| Formula | Space group | Theory | Remark | Net moment [μB per formula unit] |
|---|---|---|---|---|
| Y2FeCrO6 | P21/c | r²SCAN+U | - | 2.0 |
| Ga2IrO5 | P2/m, No. 10 | r²SCAN | the magnetic order is undecided | 0.22 |
| RbCuInF6 | P312, No. 149 | GGA-PBEsol | another spin order may be lower | 1.00 |
| CoNi2 | P-3m1, No. 164 | vdW-DF | - | 2.93 |
| FeGa4N5 | C2 | r²SCAN | - | 0.00 |
| CuMg2TaO5 | Cm | r²SCAN | - | 0.00 |
| BeInI4 | P222, No. 16 | r²SCAN+rVV10 | - | 0.00 |
| SrSeBr | P21/c, No. 14 | vdW-DF-cx | - | 0.00 |
| Sc6CoSb2 | P-62m, No. 189 | GGA-PBEsol | - | 0.00 |
| Hf4NiGe4 | C2/m, No. 12 | r²SCAN | - | 0.00 |
| TlCdCl3 (thallium cadmium chloride) | Pnma, No. 62 | r²SCAN+rVV10 | - | 0.00 |
| AmOBr (americium oxybromide) | P4/nmm, No. 129 | HSE | - | 6.0 |
| MgAg2Mn2O6 | R-3, No. 148 | PBEsol+SOC | - | 6.00 |
| LiSc2Be8P8 | C2/m, No. 12 | r²SCAN | - | 0.00 |
| Hg4AsSeBr | R3m, No. 160 | r²SCAN+rVV10 | - | 0.00 |
| CrTiNbN3 | P3m1 | WC | another spin order may be lower | 2.23 |